{"compound": "CuGeAs2", "space_group": "I-42d, #122", "method": "r²SCAN", "energy above the ground-state hull [meV per atom]": 33, "cohesion energy [eV/atom]": 3.40, "DOS at the Fermi level [per eV per atom]": 0.52, "unenhanced Sommerfeld coefficient γ [mJ/(mol K²)]": 4.84, "ρ [g/cm³]": 5.59}
{"compound": "Fe2GeSi", "space_group": "P4/mmm, #123", "method": "r²SCAN", "energy above the ground-state hull [meV per atom]": 231, "cohesion energy [eV/atom]": 4.42, "DOS at the Fermi level [per eV per atom]": 0.11, "unenhanced Sommerfeld coefficient γ [mJ/(mol K²)]": 1.00, "ρ [g/cm³]": 8.08}